formula & symmetry & case & method & remark & result \\
\hline
Na$_6$I$_5$Cl & C2/m & - & r²SCAN+rVV10 & - & EFG tensor eigenvalue V$_{zz}$ for Cl 0.072 ×10²¹ V/m²; quadrupole asymmetry parameter for chlorine 0.11; Cl NQCC (absolute value) 0.143 MHz; highest pure quadrupole resonance frequency of chlorine 0.072 MHz \\
Ba2LuSbO6 & Fm-3m & at 600 K & r2SCAN & - & percentage ratio of third-order to harmonic forces under classical thermal sampling 20; percentage contribution of four-phonon processes to the scattering of heat-carrying phonons 25; percentage contribution of tunneling to thermal conductivity 15 \\
ordered Hf$_{0.75}$Ti$_{0.25}$O$_2$ & C2/m & - & PBEsol & - & lowest zone-center optical phonon frequency (negative if imaginary) 68.65 1/cm; mean high-frequency relative permittivity 5.486; mean long-wavelength refractive index 2.342 \\
sodium ethanedioate (Na$_2$C$_2$O$_4$) & P2$_1$/c & - & r2SCAN & - & vibrational Helmholtz energy A$_{vib}$ at 50 K 99 meV/atom; vibrational Helmholtz energy A$_{vib}$ at 100 K 97 meV/atom; vibrational Helmholtz energy A$_{vib}$ at 200 K 87 meV/atom; vibrational Helmholtz energy A$_{vib}$ at 298 K 71 meV/atom; vibrational Helmholtz energy A$_{vib}$ at 600 K -12 meV/atom; vibrational Helmholtz energy A$_{vib}$ at 1000 K -170 meV/atom \\
gadolinium magnesium aluminum sulfide (Gd$_{3}$MgAlS$_{7}$) & P6$_{3}$, No. 173 & - & r²SCAN and HSE06 & - & total (electronic + ionic) dielectric constant 15.2 \\
Fe$_2$MgO$_5$ & Cmcm & temperature: 600 K & r²SCAN+U & - & lattice thermal conductivity (k$_L$) 3.8 W m-1 K-1; κ$_L$ (isotopically pure) 3.8 W m-1 K-1; phonon thermal conductivity κ$_{ph}$ in grains of size 100 nm 3.1 W m-1 K-1; thermal diffusivity of the lattice 1.1 mm²/s; heat capacity at constant volume (C$_v$) 3.49 MJ/(m³ K); anharmonic linewidth/frequency (heat-capacity-weighted, %) 6.5 \\
ordered Hf$_{0.5}$Ti$_{0.5}$O$_2$ & P$\bar{1}$ & N at the O position, 2i site, fractional coordinates 0.22, 0.08, 0.88, growth regime where this defect forms most readily & r²SCAN with HSE06 band edges & further charges may be stable & formation energy (E$_F$ = E$_g$/2) 2.23 eV \\
CoPd3Te8 & C2/m & - & r²SCAN+rVV10 & - & ρλ figure of merit along the worst transport axis 35.0 ×10⁻¹⁶ Ω m² \\
Pr3UO6Cl3 & P63/m & - & r2SCAN & 4f levels left out & distance to the convex hull 0.0 meV/atom; ρ$_{calc}$ 6.60 g/cm³ \\
Y$_3$Si$_3$O$_{10}$F & P2$_1$/c & - & r2SCAN & - & elastic stiffness C11 209 GPa; elastic stiffness C12 82.3 GPa; elastic stiffness C13 117 GPa; elastic stiffness C22 204 GPa; elastic stiffness C23 76.8 GPa; elastic stiffness C33 210 GPa \\
La2NiGaO6 & P21/c & - & r²SCAN+U & - & magnetic ordering (Curie) temperature 69 K; magnetic transition temperature (MFA) 88 K; θ$_{CW}$ 88 K; magnon band width 75 meV; spin-wave stiffness constant D 225 meV Å²; micromagnetic exchange stiffness 0.77 pJ/m \\
ZnCdTeSe & R3m & - & r²SCAN+rVV10 & - & averaged Cd self-IFC 86 N/m; averaged Zn self-IFC 90 N/m; averaged Te self-IFC 121 N/m; averaged Se self-IFC 124 N/m \\
LaB3O6 & P21/c & - & r2SCAN & - & highest polar LO phonon frequency 1275 1/cm \\
ScY$_3$Sb$_4$ & Cmmm & - & r²SCAN+rVV10 & - & unscreened free-electron (Drude) plasma energy 2.27 eV; lowest bulk plasmon energy 15.12 eV; α$_s$ (opaque sample) 59 %; visible light transmittance of a 10 nm film 34 %; spectral extent of optical hyperbolicity 0.00 eV; average interband ε₂ between 800 and 2500 nm 9.1 \\
Al$_2$ZnAu$_4$Y & R$\bar{3}$m & - & r2SCAN & - & unscreened free-electron (Drude) plasma energy 5.99 eV; lowest of the three principal unscreened plasma energies 4.82 eV; lowest bulk plasmon energy 12.48 eV; localised surface plasmon Q factor (−ε$_1$/ε$_2$) for 633 nm light 0.71; α$_s$ (opaque sample) 28 %; visible light transmittance of a 10 nm film 28 % \\
cubic perovskite NbBaO$_3$ & Pm$\bar{3}$m & - & LDA & - & lowest zone-center optical phonon frequency (negative if imaginary) 134.8 1/cm \\
IrScLiSb & F$\bar{4}$3m & (331) surface plane & r2SCAN & may be polar & E$_{surf}$ 1.25 J/m2 \\
Sn$_2$ZnCdNa$_4$ & C2/m & - & PBEsol & - & average volume per atom 26.6 Å3/atom \\
RhNi$_3$Ge$_4$ & Pm & (10$\bar{1}$) surface plane, NSP calculation & r2SCAN & - & E$_{surf}$ 1.58 J/m2 \\
AmRhSr$_3$O$_6$ & R$\bar{3}$c & - & r2SCAN & - & absolute local spin moment on Am including SOC 5.19 μ_B \\
Pd$_5$Ba & P6/mmm & (0001) surface plane, BaPd$_2$-terminated, with 3 Pd beneath & r2SCAN & - & electron work function 3.29 eV \\
Ag$_2$GeS$_3$ & Cmc2$_1$ & +2.4% biaxial strain in (100), no Poisson relaxation & r2SCAN & - & direction-averaged hole mass m$_h$ (harmonic mean) 1.054 m_e; energy relative to the unstrained structure 9.902 meV/atom; average in-plane stress (σ$_{xx}$ + σ$_{yy}$)/2 (tensile > 0) 2.928 GPa \\
perovskite YScO$_3$(100)/cubic PbSe(110) & - & - & r²SCAN+rVV10 & - & work of separation (WoS) 0.77 J/m2; shortest interatomic distance across the interface 2.37 Å; interface dipole barrier -0.14 eV \\
Cu$_2$MgLa & Pmmn & - & r2SCAN & - & mean La Bader volume 24.2 Å³; mean Mg Bader volume 9.1 Å³; mean Cu Bader volume 25.0 Å³ \\
Ir$_3$TbB$_2$ & P6/mmm & hole-type charge carriers & HSE06 & - & Seebeck coefficient α for a doping density of 1e+18/cm³ at 300 K -5 uV/K; Seebeck coefficient α for a doping density of 1e+19/cm³ at 300 K -5 uV/K; Seebeck coefficient α for a doping density of 1e+20/cm³ at 300 K -5 uV/K; Seebeck coefficient α for a doping density of 1e+21/cm³ at 300 K -4 uV/K \\
cuprite Cu$_2$O(110)/orthorhombic Ca$_2$Si(011) & - & - & r²SCAN+rVV10 & - & work of separation (WoS) 3.02 J/m2; shortest interatomic distance across the interface 2.23 Å; interface dipole barrier 1.39 eV \\
BaPbCu2F8 & I422 & - & r²SCAN+U & - & mean atoms-in-molecules (AIM) charge on Ba 1.74 e; mean atoms-in-molecules (AIM) charge on Pb 1.65 e; mean atoms-in-molecules (AIM) charge on Cu 1.39 e; mean atoms-in-molecules (AIM) charge on F -0.77 e \\
ordered In$_{0.5}$Ga$_{0.5}$Te & P4/mmm & - & HSE06 & - & electronic density of states near the Fermi level (within about 0.2 eV) 0.390 states/eV per atom; Fermi velocity averaged over the Fermi surface 8.458 10⁵ m/s \\
UCeBa$_2$O$_6$ & C2/m & - & r²SCAN+U & - & Ba 5p electron count per atom (filled states) 5.9; mean energy of the filled barium 5p states measured from the valence band edge -13.72 eV; Ce 5d electron count per atom (filled states) 1.2; mean energy of the filled cerium 5d states measured from the valence band edge -4.94 eV; Ce 4f electron count per atom (filled states) 1.2; mean energy of the filled cerium 4f states measured from the valence band edge -0.43 eV \\
calcium chlorite (Ca(ClO$_2$)$_2$) & Ccce & temperature: 300 K & r²SCAN+rVV10 & - & phonon frequency below which 50% of the heat is carried for a grain size of 100 nm 80 1/cm; phonon frequency below which 90% of the heat is carried for a grain size of 100 nm 209 1/cm \\
RuZnCuO$_4$ & Imma & - & r2SCAN & - & total magnetic moment per atom 0.14 Bohr magnetons per atom \\
Sr3Ti2ZrO9 & P-3m1 & +2.4% biaxial strain in the (0001) plane & G0W0+BSE & - & binding energy of the first direct exciton 0.557 eV; real part of the complex refractive index at 589 nm with excitonic effects 2.250 \\